Simulation summary

Compound  Space group  System  Method  Result
SrLa₂Ta₂N₆  I4/mmm  -  DFT (r2SCAN)  high-frequency edge of the phonon DOS 907 cm⁻¹; maximum ωLO(Γ) 844 cm⁻¹; phonon band center 309 cm⁻¹; equivalent Debye temperature for the first phonon frequency moment 593 K; maximum phonon gap 51 cm⁻¹; phonon zero-point energy EZP 57.5 meV atom⁻¹
LaRh₂O₆  P3̄1m  -1.2% equibiaxial strain in (101̄0)  DFT (r2SCAN)  DOS near EF (about ±0.2 eV) 0.289 states/eV per atom; spin polarization ratio near the Fermi energy -72.86 %; largest local spin magnetic moment μ_spin 0.812 Bohr magnetons; total energy per atom referenced to zero strain 2.349 meV atom⁻¹; average in-plane normal stress (+ tensile, − compressive) -2.073 GPa
SiSeS  Ima2  mobile electrons  HSE06 with spin–orbit coupling  thermoelectric power at 600 K and a carrier density of 1e+18 cm⁻³ -587 μV/K; thermoelectric power at 600 K and a carrier density of 1e+19 cm⁻³ -389 μV/K; thermoelectric power at 600 K and a carrier density of 1e+20 cm⁻³ -199 μV/K; thermoelectric power at 600 K and a carrier density of 1e+21 cm⁻³ -66 μV/K
LuNiAl  P6̄2m  -  DFT (r2SCAN)  EPC constant λ 0.41; proportion of the total e-ph coupling strength λ carried by the three lowest-lying branches 27 %; SC transition temperature (Tc) 0.30 K; anisotropic superconducting transition temperature 0.34 K; Tc (McMillan) 0.36 K; Tc^AD 0.37 K